{"formula": "YNbF6", "sg": "P21/m", "xc": "r²SCAN", "unit cell volume [Å³]": 712.8, "number of atoms in the cell": 48}
{"formula": "InGa₃P₂Sb₂", "sg": "R3m", "xc": "r²SCAN", "unit cell volume (hexagonal axes, 24 atoms) [Å³]": 620.3, "volume per atom [Å³]": 25.84}